{"compound": "ordered Sn₀.₅Si₀.₅O₂", "space_group": "No. 20", "method": "PET-OMAD-S (machine-learned potential)", "volume [Å³ per atom]": 16.1}